Calculated properties

When MnGa2AlSe6 (space group C2/c) is calculated with hybrid DFT (HSE06), the calculated VBM–CBM gap is 0.00 eV.
When C40 CrSi2 (space group P6222) is calculated with LC-ωPBE, the calculated VBM–CBM gap is 5.90 eV. Measurements on it find a band gap of 0.35 eV (C40, thermal gap, resistivity and Hall effect).
When TlHg2UF6 (space group Fm-3m) is calculated with hybrid DFT (HSE06), the calculated VBM–CBM gap is 2.81 eV.
When GdAlO2 (space group Pmn21) is calculated with DFT (r2SCAN), the calculated VBM–CBM gap is 0.00 eV.